Calculated properties

NiZnSi (P4/nmm, no. 129) by r²SCAN → Ni 3d PDOS at E_F (states/eV/Ni atom) 0.61, Zn 3d PDOS at E_F (states/eV/Zn atom) 0.017, Si 3p PDOS at E_F (states/eV/Si atom) 0.51
CaCr2As2 (I4/mmm) by r²SCAN → Ca 3d PDOS at E_F (states/eV/Ca atom) 0.12, Cr 3d PDOS at E_F (states/eV/Cr atom) 0.75, As 4s PDOS at E_F (states/eV/As atom) 0.029, As 4p PDOS at E_F (states/eV/As atom) 0.31